DFT results

With r2SCAN meta-GGA, we obtain for CdMgO2 in Cm (T/K = 600) a median group velocity of heat-carrying phonons along the direction of lowest thermal conductivity of 2.1 km s⁻¹ and a median heat-carrier lifetime in the least thermally conductive direction of 17 ps.

Calculations on iridium-193 Mössbauer spectra of Ir3YSi2 in Imma with r2SCAN meta-GGA yield a mean isomer shift δ with respect to metallic iridium of -0.32 mm/s.

Calculations on CuRbSbCl6 in P1 with r2SCAN+U+rVV10 yield a net magnetic moment μ of 0.00 Bohr magnetons per atom.

Calculations on InZnP in R-3m with r2SCAN meta-GGA yield an average Zn Bader charge of 0.63 e, an average In Bader charge of 0.46 e and an average P Bader charge of -1.09 e.

With rev-vdW-DF2, we obtain for Y2TeSe2 in Pnma an average volume per atom of 25.9 Å^3/atom.

Calculations on AgBa8N2 in C2/m with r2SCAN+rVV10 yield a saturation magnetisation μ_0M_s of 0.012 T and a spin polarization P at the Fermi energy of 20 %.

Calculations on ZrCuF6 in P-1 with TASK yield a maximum local spin moment of 0.848 μB.

With r2SCAN meta-GGA, we obtain for Ga8Fe2La in Pbam a minimum iron–gallium bond distance d_min of 2.33 Å, a Ga–Ga nearest-neighbor distance of 2.65 Å and a minimum lanthanum–gallium bond distance d_min of 3.15 Å.

With r2SCAN meta-GGA, we obtain for IrGe2 in Pnnm an Ir 5d partial density of states at the Fermi level per eV per Ir atom of 0.29, a Ge 4s partial density of states at the Fermi level per eV per Ge atom of 0.032 and a Ge 4p partial density of states at the Fermi level per eV per Ge atom of 0.36.

Calculations on Zr–Ti–O glass (19 at.% Zr, 14.3 at.% Ti and 66.7 at.% O) with r2SCAN with HSE06's shift (remark: a learned potential made the glass) yield a theoretical Tauc gap of 4.197 eV and an index of refraction at 633 nm of 2.325.

With r2SCAN meta-GGA, we obtain for Mo2Th3N7 in Pm a net magnetic moment μ of 0.00 Bohr magnetons per atom.

With r2SCAN meta-GGA, we obtain for Mg13Ir3 in R-3c a 400–700 nm absorption cross section per volume of a sphere in water in the small-particle limit of 19 μm²/μm³ and a 700–1350 nm absorption cross section per volume of a sphere in water in the small-particle limit of 6.8 μm²/μm³.

With HSE06 hybrid DFT, we obtain for F on the O site in Ga2O3 glass (remark: this method failed its lab check; a learned potential made the glass; often metastable) a σ[ε(+1/-1)] over sites, level referenced to the VBM of 0.42 eV.

Calculations on TiGe2O6 in C2/c with r2SCAN meta-GGA yield a slope of the VB edge energy vs. temperature at room temperature in a fixed cell of 0.66 meV/K, a fixed-lattice zero-point renormalisation of the valence band edge of 337 meV and a valence band edge shift at room temperature (fixed lattice) of 467 meV.

With HSE06 hybrid DFT, we obtain for CoMgAg2F6 in P2_1/c a largest magnitude of the magnetisation integrated over one Co-centred atomic sphere of 2.66 μB.

With HSE06 + SOC, we obtain for hole transport in B6O in R-3m a maximum PF/τ at 600 K with a Seebeck coefficient of at least 100 μV/K in magnitude of 42 ×10¹⁰ W/(m K² s).